DFT results

[PET-MAD-S 1.6 (machine-learned potential)] W2MoO9 in P4/mmm: unit-cell volume = 163.8 Å³, number of formula units Z = 1
[PBEsol] Sr2Mg4Pt2SnPb in Amm2: volume of the unit cell = 489.6 Å³, number of atoms in the cell = 20